| compound | symmetry | method | result |
|---|---|---|---|
| K2BaBe2F8 | R-3m | r2SCAN | CBM effective mass 0.57 m₀ |
| IrCo<sub>5</sub>W<sub>2</sub> | Amm2 | r2SCAN | elastic tensor component C<sub>44</sub> 146 GPa; elastic tensor component C<sub>55</sub> 117 GPa; elastic tensor component C<sub>66</sub> 116 GPa |